First-principles data

formula; method; remark; result
In0.25Al0.75As0.875Sb0.125/AlAs0.75Sb0.25 on In0.4375Al0.5625As(001); HSE06 + spin-orbit coupling; -; "CBM of AlAs0.75Sb0.25 relative to In0.25Al0.75As0.875Sb0.125 -0.137 eV; VBM of In0.25Al0.75As0.875Sb0.125 relative to AlAs0.75Sb0.25 -0.027 eV; computed band gap E_g of In0.25Al0.75As0.875Sb0.125 1.710 eV; computed band gap E_g of AlAs0.75Sb0.25 1.546 eV"
junction between In0.5Al0.375Ga0.125As and In0.125Ga0.875As0.125Sb0.875 (substrate: InP(001)); HSE06 + spin-orbit coupling; -; "CBM of In0.125Ga0.875As0.125Sb0.875 relative to In0.5Al0.375Ga0.125As 0.336 eV; VBM of In0.5Al0.375Ga0.125As relative to In0.125Ga0.875As0.125Sb0.875 -1.01 eV; computed band gap E_g of In0.5Al0.375Ga0.125As 1.19 eV; computed band gap E_g of In0.125Ga0.875As0.125Sb0.875 0.517 eV"
junction between AlP0.1875Sb0.8125 and InAs0.4375P0.5625 (substrate: InAs0.4375P0.5625(110)); HSE06 + spin-orbit coupling; -; "CBM of InAs0.4375P0.5625 relative to AlP0.1875Sb0.8125 -0.820 eV; VBM of AlP0.1875Sb0.8125 relative to InAs0.4375P0.5625 0.403 eV; computed band gap E_g of AlP0.1875Sb0.8125 1.29 eV; computed band gap E_g of InAs0.4375P0.5625 0.875 eV"
junction between GaAs0.8125Sb0.1875 and In0.125Al0.25Ga0.625As0.8125Sb0.1875 (substrate: AlP0.5625Sb0.4375(001)); HSE06 + spin-orbit coupling; -; "CBM of In0.125Al0.25Ga0.625As0.8125Sb0.1875 relative to GaAs0.8125Sb0.1875 0.156 eV; VBM of GaAs0.8125Sb0.1875 relative to In0.125Al0.25Ga0.625As0.8125Sb0.1875 0.111 eV; computed band gap E_g of GaAs0.8125Sb0.1875 0.865 eV; computed band gap E_g of In0.125Al0.25Ga0.625As0.8125Sb0.1875 1.131 eV"
In0.625Ga0.375As0.6875P0.3125/In0.375Al0.625As on InP(001); HSE06 + spin-orbit coupling; -; "CBM of In0.375Al0.625As relative to In0.625Ga0.375As0.6875P0.3125 0.609 eV; VBM of In0.625Ga0.375As0.6875P0.3125 relative to In0.375Al0.625As 0.192 eV; computed band gap E_g of In0.625Ga0.375As0.6875P0.3125 0.810 eV; computed band gap E_g of In0.375Al0.625As 1.611 eV"
junction between Mg0.0625Zn0.9375O and Mg0.1875Zn0.8125O (substrate: GaN(0001)); HSE06 + spin-orbit coupling; -; "CBM of Mg0.1875Zn0.8125O relative to Mg0.0625Zn0.9375O 0.157 eV; computed band gap E_g of Mg0.0625Zn0.9375O 2.592 eV; computed band gap E_g of Mg0.1875Zn0.8125O 2.844 eV"
junction between PbTiO3 and KNb0.5Sb0.5O3 (substrate: KNb0.5Sb0.5O3(001)); a dielectric-dependent hybrid + spin-orbit coupling; this method failed a lab check: barrier for electrons; CBM of KNb0.5Sb0.5O3 relative to PbTiO3 0.709 eV
junction between β-Al0.25Ga1.75O3 and β-AlIn0.5Ga0.5O3 (substrate: β-AlIn0.5Ga0.5O3(001)); a dielectric-dependent hybrid + spin-orbit coupling; -; "CBM of β-AlIn0.5Ga0.5O3 relative to β-Al0.25Ga1.75O3 0.0330 eV; computed band gap E_g of β-Al0.25Ga1.75O3 5.05 eV; computed band gap E_g of β-AlIn0.5Ga0.5O3 5.13 eV"
junction between AlN and Al0.5625Ga0.4375N (substrate: AlN(10−10)); HSE06 + spin-orbit coupling; -; "CBM of Al0.5625Ga0.4375N relative to AlN -0.636 eV; computed band gap E_g of AlN 5.635 eV; computed band gap E_g of Al0.5625Ga0.4375N 4.590 eV"
In0.125Al0.875Sb/InAs on InAs(001); HSE06 + spin-orbit coupling; -; "CBM of InAs relative to In0.125Al0.875Sb -1.355 eV; VBM of In0.125Al0.875Sb relative to InAs 0.340 eV; computed band gap E_g of In0.125Al0.875Sb 1.315 eV; computed band gap E_g of InAs 0.300 eV"
junction between Al0.0625Ga0.9375As and In0.75Al0.25P (substrate: GaAs(001)); HSE06 + spin-orbit coupling; -; "CBM of In0.75Al0.25P relative to Al0.0625Ga0.9375As 0.155 eV; VBM of Al0.0625Ga0.9375As relative to In0.75Al0.25P 0.474 eV; computed band gap E_g of Al0.0625Ga0.9375As 1.37 eV; computed band gap E_g of In0.75Al0.25P 2.00 eV"
junction between In0.625Al0.375As and InAs (substrate: InP(001)); HSE06 + spin-orbit coupling; -; "CBM of InAs relative to In0.625Al0.375As -0.524 eV; VBM of In0.625Al0.375As relative to InAs -0.306 eV; computed band gap E_g of In0.625Al0.375As 1.149 eV; computed band gap E_g of InAs 0.319 eV"
junction between Al0.4375Ga0.5625Sb and Al0.3125Ga0.6875Sb (substrate: GaSb(110)); HSE06 + spin-orbit coupling; -; "CBM of Al0.3125Ga0.6875Sb relative to Al0.4375Ga0.5625Sb -0.074 eV; VBM of Al0.4375Ga0.5625Sb relative to Al0.3125Ga0.6875Sb -0.051 eV; computed band gap E_g of Al0.4375Ga0.5625Sb 1.107 eV; computed band gap E_g of Al0.3125Ga0.6875Sb 0.983 eV"
CdTe/Hg0.125Mg0.875Te on CdTe(001); HSE06 + spin-orbit coupling; -; "CBM of Hg0.125Mg0.875Te relative to CdTe 0.730 eV; VBM of CdTe relative to Hg0.125Mg0.875Te 0.459 eV; computed band gap E_g of CdTe 1.27 eV; computed band gap E_g of Hg0.125Mg0.875Te 2.46 eV"
junction between Si0.125Ge0.875 and Si0.71875Ge0.28125 (substrate: Si(001)); HSE06 + spin-orbit coupling; -; "CBM of Si0.71875Ge0.28125 relative to Si0.125Ge0.875 -0.243 eV; VBM of Si0.125Ge0.875 relative to Si0.71875Ge0.28125 0.624 eV; computed band gap E_g of Si0.125Ge0.875 0.534 eV; computed band gap E_g of Si0.71875Ge0.28125 0.915 eV"
junction between Al0.1875Ga0.8125N and In0.1875Al0.6875Ga0.125N (substrate: GaN(0001)); HSE06 + spin-orbit coupling; -; "CBM of In0.1875Al0.6875Ga0.125N relative to Al0.1875Ga0.8125N 0.022 eV; computed band gap E_g of Al0.1875Ga0.8125N 3.572 eV; computed band gap E_g of In0.1875Al0.6875Ga0.125N 3.781 eV"
Ca0.5Pb0.5ZrO3/KNbO3 on LaAl0.5Y0.5O3(001); a dielectric-dependent hybrid + spin-orbit coupling; this method failed a lab check: barrier for electrons; CBM of KNbO3 relative to Ca0.5Pb0.5ZrO3 -2.341 eV
junction between In0.125Al0.875As and In0.375Ga0.625P (substrate: GaAs(001)); HSE06 + spin-orbit coupling; -; "CBM of In0.375Ga0.625P relative to In0.125Al0.875As 0.060 eV; VBM of In0.125Al0.875As relative to In0.375Ga0.625P 0.022 eV; computed band gap E_g of In0.125Al0.875As 1.869 eV; computed band gap E_g of In0.375Ga0.625P 1.951 eV"
junction between In0.5625Al0.4375As0.875Sb0.125 and Al0.8125Ga0.1875As0.3125Sb0.6875 (substrate: GaSb(001)); HSE06 + spin-orbit coupling; -; "CBM of Al0.8125Ga0.1875As0.3125Sb0.6875 relative to In0.5625Al0.4375As0.875Sb0.125 0.687 eV; VBM of In0.5625Al0.4375As0.875Sb0.125 relative to Al0.8125Ga0.1875As0.3125Sb0.6875 -0.169 eV; computed band gap E_g of In0.5625Al0.4375As0.875Sb0.125 0.772 eV; computed band gap E_g of Al0.8125Ga0.1875As0.3125Sb0.6875 1.290 eV"
In0.1875Al0.3125Ga0.5N/Al0.0625Ga0.9375N on GaN(10−10); HSE06 + spin-orbit coupling; -; "CBM of Al0.0625Ga0.9375N relative to In0.1875Al0.3125Ga0.5N 0.218 eV; computed band gap E_g of In0.1875Al0.3125Ga0.5N 3.18 eV; computed band gap E_g of Al0.0625Ga0.9375N 3.32 eV"
junction between GaAs0.9375P0.0625 and Al0.5625Ga0.4375As (substrate: GaAs(001)); HSE06 + spin-orbit coupling; -; "CBM of Al0.5625Ga0.4375As relative to GaAs0.9375P0.0625 0.296 eV; VBM of GaAs0.9375P0.0625 relative to Al0.5625Ga0.4375As 0.306 eV; computed band gap E_g of GaAs0.9375P0.0625 1.354 eV; computed band gap E_g of Al0.5625Ga0.4375As 1.956 eV"
junction between Si0.625Ge0.375 and Si0.0625Ge0.9375 (substrate: Ge(001)); HSE06 + spin-orbit coupling; -; "CBM of Si0.0625Ge0.9375 relative to Si0.625Ge0.375 0.463 eV; VBM of Si0.625Ge0.375 relative to Si0.0625Ge0.9375 -0.305 eV; computed band gap E_g of Si0.625Ge0.375 0.602 eV; computed band gap E_g of Si0.0625Ge0.9375 0.760 eV"
junction between Al0.625Ga0.375As and Al0.25Ga0.75As0.5625Sb0.4375 (substrate: GaAs(001)); HSE06 + spin-orbit coupling; -; "CBM of Al0.25Ga0.75As0.5625Sb0.4375 relative to Al0.625Ga0.375As 0.0307 eV; VBM of Al0.625Ga0.375As relative to Al0.25Ga0.75As0.5625Sb0.4375 -0.859 eV; computed band gap E_g of Al0.625Ga0.375As 1.95 eV; computed band gap E_g of Al0.25Ga0.75As0.5625Sb0.4375 1.13 eV"
BaZrO3/Ba0.5Pb0.5HfO3 on SrZr0.5Hf0.5O3(001); a dielectric-dependent hybrid + spin-orbit coupling; this method failed a lab check: barrier for electrons; CBM of Ba0.5Pb0.5HfO3 relative to BaZrO3 -0.075 eV